Simulation summary

With r2SCAN+rVV10, we obtain for P63/mmc Mg(0001) on Fm-3m LiBr(100) a shortest distance across of 3.46 Å and an interface dipole of 0.143 eV.
Calculations on MnGa (space group I-4m2, no. 119) with TASK (remark: not the ground state) yield a net magnetic moment of 0.00 μB per atom.
With r2SCAN+U, we obtain for KNp4O12 (space group C2/m) a field gradient Vzz (K) of 0.62 ×10²¹ V/m², a field gradient's asymmetry (K) of 0.60, a quadrupole coupling size (K) of 0.902 MHz and a highest NQR line (K) of 0.478 MHz.
With HSE, we obtain for Nb on Zr's site in RbZr2(PO4)3 (space group R-3c) (remark: further charges may be stable) a transition level above valence band (+1/0) of 3.50 eV, a transition level below conduction band (+1/0) of 2.83 eV, a transition level above valence band (0/-1) of 4.75 eV and a transition level below conduction band (0/-1) of 1.58 eV.